DFT results

[HSE] CdMgAt4 [I-4, No. 82], 1/1 superlattice (remark: doubtful): lattice constant c = 12.28 Å
[r²SCAN] GaPd2Ba [R-3m, No. 166], (0001) plane strained biaxially by -1% (remark: doubtful): lattice constant c = 16.91 Å, shortest distance from Ba to its first shell of neighbours = 3.344 Å
[r²SCAN] Zn4MgO5 [I4/mmm, No. 139], (100) plane strained biaxially by +1.5%: lattice constant c = 21.64 Å, density = 6.157 g/cm³, mean distance to the nearest neighbour = 2.134 Å, shortest distance from O to its first shell of neighbours = 2.130 Å, longest distance from O to its first shell of neighbours = 2.192 Å, strain normal to the (100) plane = -1.108 %
[r²SCAN] anatase TiO2 [I41/amd], +2% biaxial strain in the (100) plane: lattice constant c = 9.782 Å, density = 3.769 g/cm³, mean distance to the nearest neighbour = 1.936 Å, shortest distance from Ti to its first shell of neighbours = 1.921 Å, longest distance from Ti to its first shell of neighbours = 2.047 Å, strain normal to the (100) plane = -1.605 %; vs experiment: unstrained TiO2 (anatase, I41/amd): c = 9.53 Å, density = 3.84 g/cm³
[r²SCAN] YLa2O2 [I4/mmm, No. 139], [100] axis strained uniaxially by +1.2%: lattice constant c = 17.89 Å, density = 4.467 g/cm³, mean distance to the nearest neighbour = 2.698 Å, shortest distance from Y to its first shell of neighbours = 4.041 Å, longest distance from Y to its first shell of neighbours = 4.349 Å, mean transverse strain = -0.296 %
[r²SCAN] V5S8 [C2/m], P substituting for V (site 1 of 3), 20% P: lattice constant c = 8.063 Å, mean distance from the doped site to its 6 nearest neighbours = 2.482 Å